Simulation summary

Task: estimate the r²SCAN+U result for manganese vanadium fluoride (Mn2VF6) in P4_2/mnm, No. 136.
Answer: vibrational free energy at 50 K 47 meV/atom, vibrational free energy at 100 K 45 meV/atom, vibrational free energy at 200 K 33 meV/atom, vibrational free energy at 298 K 12 meV/atom, vibrational free energy at 600 K -94 meV/atom and vibrational free energy at 1000 K -292 meV/atom

Q: What does r²SCAN+U give for Sr2Mn(BO3)2 in C2/m, No. 12?
A: The vibrational free energy at 50 K is 84 meV/atom, the vibrational free energy at 100 K is 83 meV/atom, the vibrational free energy at 200 K is 73 meV/atom, the vibrational free energy at 298 K is 57 meV/atom, the vibrational free energy at 600 K is -27 meV/atom and the vibrational free energy at 1000 K is -190 meV/atom.

Q: What does r²SCAN give for Ca5N2S2 in C2/m, No. 12?
A: The vibrational free energy at 50 K is 44 meV/atom, the vibrational free energy at 100 K is 42 meV/atom, the vibrational free energy at 200 K is 29 meV/atom, the vibrational free energy at 298 K is 7 meV/atom, the vibrational free energy at 600 K is -102 meV/atom and the vibrational free energy at 1000 K is -304 meV/atom.